{"formula": "Cu5 P2 Sr1", "sg": "Immm, No. 71", "xc": "isotropic Eliashberg theory in r2SCAN", "r2SCAN superconducting transition temperature from isotropic Eliashberg theory including any spin-orbit correction [K]": 0.0}
{"formula": "L10 ZrHg", "sg": "P4/mmm", "case": "spin-orbit: if heavy", "xc": "Eliashberg theory (on r2SCAN's linear response, with PBEsol's spin-orbit correction)", "r2SCAN superconducting transition temperature from isotropic Eliashberg theory including any spin-orbit correction [K]": 0.6, "anisotropic Eliashberg Tc with the r2SCAN functional (incl. SOC correction, if any) [K]": 0.7, "r2SCAN electron-phonon coupling constant λ including any spin-orbit correction": 0.49, "logarithmic average phonon frequency ω_log in r2SCAN, including any spin-orbit correction [meV]": 9.7, "Sommerfeld coefficient γ (r2SCAN, SOC-corrected where applicable) [mJ/(mol K²)]": 5.86, "clean-limit λ_L (r2SCAN, SOC-corrected where applicable) [nm]": 46}
{"formula": "Cu2 Si2 Sm1", "sg": "I4/mmm, No. 139", "xc": "isotropic Eliashberg theory in r2SCAN", "r2SCAN superconducting transition temperature from isotropic Eliashberg theory including any spin-orbit correction [K]": 0.0}
{"formula": "N5 Sc4 Ti1", "sg": "I4/mmm, No. 139", "xc": "isotropic Eliashberg theory in r2SCAN", "r2SCAN superconducting transition temperature from isotropic Eliashberg theory including any spin-orbit correction [K]": 0.6}